First-principles data

Task: estimate the DFT-r2SCAN result for La3Ni3Si7 (Amm2).
Answer: electrons per atom (filled shells, Si 3p) 2.8 and band centre from the Fermi level (filled shells, Si 3p) -3.62 eV

Q: What does DFT-r2SCAN give for Sc4CoIn (Immm)?
A: The electrons per atom (filled shells, Sc 3d) is 1.8, the band centre from the Fermi level (filled shells, Sc 3d) is -1.36 eV, the electrons per atom (filled shells, Co 3d) is 7.9, the band centre from the Fermi level (filled shells, Co 3d) is -1.96 eV, the electrons per atom (filled shells, In 5s) is 1.3 and the band centre from the Fermi level (filled shells, In 5s) is -5.65 eV.

Q: What does DFT-r2SCAN give for Cu3NiTi8S16 (R3m)?
A: The electrons per atom (filled shells, Cu 3d) is 9.6, the band centre from the Fermi level (filled shells, Cu 3d) is -2.67 eV, the electrons per atom (filled shells, Ni 3d) is 8.8, the band centre from the Fermi level (filled shells, Ni 3d) is -1.53 eV, the electrons per atom (filled shells, Ti 3d) is 2.7 and the band centre from the Fermi level (filled shells, Ti 3d) is -3.33 eV.

Task: estimate the DFT-r2SCAN result for CaPd7Au4 (P-1).
Answer: electrons per atom (filled shells, Pd 4d) 9.5, band centre from the Fermi level (filled shells, Pd 4d) -2.09 eV, electrons per atom (filled shells, Au 5d) 9.7 and band centre from the Fermi level (filled shells, Au 5d) -4.04 eV

Q: What does r²SCAN+rVV10 give for Y3MnTe (P2_1/m)?
A: The electrons per atom (filled shells, Te 5p) is 4.4 and the band centre from the Fermi level (filled shells, Te 5p) is -4.35 eV.

Q: What does r²SCAN+rVV10 give for KAl2Br7 (P21/c)?
A: The electrons per atom (filled shells, K 3p) is 6.0, the band centre from the valence band top (filled shells, K 3p) is -11.93 eV, the electrons per atom (filled shells, Al 3p) is 1.5, the electrons per atom (filled shells, Br 4p) is 5.4 and the band centre from the valence band top (filled shells, Br 4p) is -1.41 eV.

Q: What does r²SCAN+rVV10 give for ordered W0.25Mo0.75SeS (P-6m2)?
A: The electrons per atom (filled shells, W 5d) is 5.0, the band centre from the valence band top (filled shells, W 5d) is -3.00 eV, the electrons per atom (filled shells, Mo 4d) is 5.2, the band centre from the valence band top (filled shells, Mo 4d) is -3.52 eV, the electrons per atom (filled shells, Se 4p) is 4.2 and the band centre from the valence band top (filled shells, Se 4p) is -3.48 eV.

Q: What does DFT-r2SCAN give for NbFeNiRh (Pmmm)?
A: The electrons per atom (filled shells, Rh 4d) is 8.3 and the band centre from the Fermi level (filled shells, Rh 4d) is -3.46 eV.

Task: estimate the DFT-r2SCAN result for CaScIn2 (P4/mmm).
Answer: electrons per atom (filled shells, Sc 3d) 1.8, band centre from the Fermi level (filled shells, Sc 3d) -1.40 eV, electrons per atom (filled shells, In 5s) 1.3, band centre from the Fermi level (filled shells, In 5s) -5.57 eV, electrons per atom (filled shells, In 5p) 2.6 and band centre from the Fermi level (filled shells, In 5p) -2.08 eV

Task: estimate the DFT-r2SCAN result for Pt3Se4 (Fd-3m).
Answer: electrons per atom (filled shells, Pt 5d) 8.7, band centre from the Fermi level (filled shells, Pt 5d) -3.96 eV, electrons per atom (filled shells, Se 4p) 4.3 and band centre from the Fermi level (filled shells, Se 4p) -4.72 eV

Q: What does r²SCAN+U give for Na2Fe(CO3)(PO4) (P2_1/m)?
A: The electrons per atom (filled shells, Fe 3d) is 5.6, the band centre from the valence band top (filled shells, Fe 3d) is -5.98 eV, the electrons per atom (filled shells, C 2p) is 1.4, the band centre from the valence band top (filled shells, C 2p) is -5.74 eV, the electrons per atom (filled shells, P 3p) is 1.0 and the band centre from the valence band top (filled shells, P 3p) is -5.50 eV.

Task: estimate the r²SCAN+rVV10 result for C11H19N3O3 (P1).
Answer: electrons per atom (filled shells, N 2p) 3.6 and band centre from the valence band top (filled shells, N 2p) -4.94 eV

Q: What does DFT-r2SCAN give for Eu3Cu8Sn4 (P6_3mc)?
A: The electrons per atom (filled shells, Eu 5d) is 1.8, the band centre from the Fermi level (filled shells, Eu 5d) is -2.81 eV, the electrons per atom (filled shells, Eu 4f) is 6.8, the band centre from the Fermi level (filled shells, Eu 4f) is -0.35 eV, the electrons per atom (filled shells, Cu 3d) is 9.8 and the band centre from the Fermi level (filled shells, Cu 3d) is -3.09 eV.

Q: What does DFT-r2SCAN give for HfNb3Co8 (R3m)?
A: The electrons per atom (filled shells, Hf 5d) is 3.2, the band centre from the Fermi level (filled shells, Hf 5d) is -2.76 eV, the electrons per atom (filled shells, Nb 4d) is 4.4, the band centre from the Fermi level (filled shells, Nb 4d) is -2.41 eV, the electrons per atom (filled shells, Co 3d) is 7.7 and the band centre from the Fermi level (filled shells, Co 3d) is -2.65 eV.

Task: estimate the DFT-r2SCAN result for FeCo5In4 (P4/mmm).
Answer: electrons per atom (filled shells, In 5p) 2.4 and band centre from the Fermi level (filled shells, In 5p) -4.01 eV

Q: What does DFT-r2SCAN give for Ti5FeSn3 (Pbcm)?
A: The electrons per atom (filled shells, Sn 5p) is 3.2 and the band centre from the Fermi level (filled shells, Sn 5p) is -2.95 eV.

Q: What does DFT-r2SCAN give for SrAg2P4O12 (P4/nbm)?
A: The electrons per atom (filled shells, Ag 4d) is 9.9, the band centre from the valence band top (filled shells, Ag 4d) is -1.36 eV, the electrons per atom (filled shells, P 3p) is 1.1, the band centre from the valence band top (filled shells, P 3p) is -6.93 eV, the electrons per atom (filled shells, O 2p) is 4.9 and the band centre from the valence band top (filled shells, O 2p) is -4.34 eV.

Task: estimate the DFT-r2SCAN result for MgRuGa (Amm2).
Answer: electrons per atom (filled shells, Ru 4d) 7.8, band centre from the Fermi level (filled shells, Ru 4d) -2.05 eV, electrons per atom (filled shells, Ga 4s) 1.2, band centre from the Fermi level (filled shells, Ga 4s) -7.25 eV, electrons per atom (filled shells, Ga 4p) 2.5 and band centre from the Fermi level (filled shells, Ga 4p) -3.55 eV

Q: What does DFT-r2SCAN give for Ba3La3Ti4NbO18 (R3m)?
A: The electrons per atom (filled shells, Ba 5p) is 5.9, the band centre from the valence band top (filled shells, Ba 5p) is -9.98 eV, the electrons per atom (filled shells, La 5d) is 1.1, the band centre from the valence band top (filled shells, La 5d) is -2.58 eV, the electrons per atom (filled shells, La 4f) is 0.2 and the band centre from the valence band top (filled shells, La 4f) is -1.60 eV.

Q: What does r²SCAN+rVV10 give for C40H26K2O8 (C2/c)?
A: The electrons per atom (filled shells, K 3p) is 6.0, the band centre from the valence band top (filled shells, K 3p) is -11.86 eV, the electrons per atom (filled shells, H 1s) is 0.7, the band centre from the valence band top (filled shells, H 1s) is -5.87 eV, the electrons per atom (filled shells, C 2p) is 2.8 and the band centre from the valence band top (filled shells, C 2p) is -4.75 eV.

Task: estimate the DFT-r2SCAN result for Y2Pd6Si (Fm-3m).
Answer: electrons per atom (filled shells, Y 4d) 1.8, band centre from the Fermi level (filled shells, Y 4d) -3.30 eV, electrons per atom (filled shells, Pd 4d) 9.3, band centre from the Fermi level (filled shells, Pd 4d) -3.49 eV, electrons per atom (filled shells, Si 3p) 2.9 and band centre from the Fermi level (filled shells, Si 3p) -4.14 eV

Task: estimate the DFT-r2SCAN result for MgZrMo3O12 (Pna2_1).
Answer: electrons per atom (filled shells, Zr 4d) 1.6, band centre from the valence band top (filled shells, Zr 4d) -3.05 eV, electrons per atom (filled shells, Mo 4d) 3.4, band centre from the valence band top (filled shells, Mo 4d) -3.52 eV, electrons per atom (filled shells, O 2p) 4.8 and band centre from the valence band top (filled shells, O 2p) -1.85 eV

Q: What does DFT-r2SCAN give for Pt7InSn2Bi2 (I4/mmm)?
A: The electrons per atom (filled shells, Pt 5d) is 9.0, the band centre from the Fermi level (filled shells, Pt 5d) is -3.06 eV, the electrons per atom (filled shells, In 5s) is 1.1, the band centre from the Fermi level (filled shells, In 5s) is -6.55 eV, the electrons per atom (filled shells, In 5p) is 2.1 and the band centre from the Fermi level (filled shells, In 5p) is -4.39 eV.

Q: What does DFT-r2SCAN give for Fe3Co (Cmme)?
A: The electrons per atom (filled shells, Fe 3d) is 6.8, the band centre from the Fermi level (filled shells, Fe 3d) is -2.43 eV, the electrons per atom (filled shells, Co 3d) is 7.7 and the band centre from the Fermi level (filled shells, Co 3d) is -3.18 eV.

Task: estimate the r²SCAN+rVV10 result for Li2LaSbSe4 (Imma).
Answer: electrons per atom (filled shells, Se 4p) 4.8 and band centre from the valence band top (filled shells, Se 4p) -2.27 eV

Task: estimate the DFT-r2SCAN result for PbV2O6 (Pnma).
Answer: electrons per atom (filled shells, Pb 6s) 1.9, band centre from the valence band top (filled shells, Pb 6s) -5.06 eV, electrons per atom (filled shells, Pb 6p) 0.7, band centre from the valence band top (filled shells, Pb 6p) -3.58 eV, electrons per atom (filled shells, V 3d) 2.9 and band centre from the valence band top (filled shells, V 3d) -3.50 eV

Q: What does DFT-r2SCAN give for Nd4GeO8 (Pnma)?
A: The electrons per atom (filled shells, Nd 5d) is 1.2, the band centre from the valence band top (filled shells, Nd 5d) is -2.16 eV, the electrons per atom (filled shells, Ge 4s) is 0.6, the band centre from the valence band top (filled shells, Ge 4s) is -6.90 eV, the electrons per atom (filled shells, Ge 4p) is 1.0 and the band centre from the valence band top (filled shells, Ge 4p) is -4.10 eV.

Task: estimate the r²SCAN+rVV10 result for TlMgBr3 (Pnma).
Answer: electrons per atom (filled shells, Tl 6s) 1.9, band centre from the valence band top (filled shells, Tl 6s) -3.59 eV, electrons per atom (filled shells, Tl 6p) 0.8, electrons per atom (filled shells, Br 4p) 5.6 and band centre from the valence band top (filled shells, Br 4p) -2.12 eV

Q: What does r²SCAN+rVV10 give for Hf4AsTe5 (C2/m)?
A: The electrons per atom (filled shells, Te 5s) is 1.7, the band centre from the Fermi level (filled shells, Te 5s) is -11.60 eV, the electrons per atom (filled shells, Te 5p) is 4.4 and the band centre from the Fermi level (filled shells, Te 5p) is -3.19 eV.

Task: estimate the r²SCAN+rVV10 result for RbTl3U2Se6 (C2/m).
Answer: electrons per atom (filled shells, U 5f) 2.9, band centre from the valence band top (filled shells, U 5f) -0.83 eV, electrons per atom (filled shells, Se 4p) 4.5 and band centre from the valence band top (filled shells, Se 4p) -2.49 eV

Q: What does r²SCAN+U+rVV10 give for Pb2VCl6 (R-3)?
A: The electrons per atom (filled shells, Pb 6s) is 2.0, the band centre from the valence band top (filled shells, Pb 6s) is -7.86 eV, the electrons per atom (filled shells, Pb 6p) is 1.2, the electrons per atom (filled shells, V 3d) is 3.7, the band centre from the valence band top (filled shells, V 3d) is -0.95 eV and the electrons per atom (filled shells, Cl 3p) is 5.5.

Q: What does r²SCAN+U give for Ba4CuIr2O9 (P1)?
A: The electrons per atom (filled shells, O 2p) is 5.1 and the band centre from the valence band top (filled shells, O 2p) is -3.55 eV.